[DFT-r2SCAN] Pt3Pa in #221: εd of occupied Pt states = -4.50 eV